Calculated properties

DFT (PBEsol) gives Ge3N8Sn3 [R-3m, rhombohedral] a conventional cell volume (hexagonal axes) of 486.5 Å³ and a number of formula units Z of 3.